Computed values

- SiTeSe in #142: r2SCAN+rVV10 formation energy from the elements -0.3 eV/atom
- double perovskite Ca2ScNbO6, at 300 K: r²SCAN wavenumber below which vibrational modes carry 50% of the heat current 85 1/cm, wavenumber below which vibrational modes carry 90% of the heat current 263 1/cm
- InZrI6 in #5: r2SCAN+rVV10 theoretical lowest direct bandgap 0.32 eV, theoretical band gap with SOC 0.00 eV
- Y4MgRu3 in #123: r²SCAN Re εr at 633 nm wavelength -2.3, ε2 at 633 nm 17
- ErBi2O4Cl in #123, Bi_Er defect, in the growth that favours it most: r2SCAN with HSE06 band edges (remark: further charges may be stable) defect formation energy at the valence band maximum (q = +2) -1.57 eV, defect formation energy at the valence band maximum (q = +1) -0.85 eV, defect formation energy at the valence band maximum (q = 0) -0.04 eV
- CrInTe4 in #10, -4.5% uniaxial strain along [010], other dimensions held: GGA-PBEsol average distance from each atom to its closest neighbor 2.677 Å, minimum first-shell coordination distance d_min of Te 2.609 Å, longest Te bond length in the first coordination shell 3.143 Å
- KNpO3 in #62: r2SCAN shifted to the HSE06 gap refractive index n along [100] at λ = 589 nm 2.23, n (E ∥ b, λ = 589 nm) 2.31, refractive index nc at 589 nm 2.24
- InSn in #11: r²SCAN second-order elastic constant C46 -0.3 GPa